With r2SCAN+rVV10, we obtain for ordered Hg₀.₇₅Cd₀.₂₅S (Pmn2₁, no. 31) an elastic tensor component C44 of 11.7 GPa, an elastic tensor component C55 of 11.7 GPa and an elastic tensor component C66 of 12.9 GPa. Calculations on an In-for-Cd substitution (In_{Cd}) in Cu₂CdSiTeSe₃ (Cm, no. 8) with r2SCAN with HSE06 band edges yield an emission FWHM at room temperature for hole capture in charge state 0 of 0.30 eV.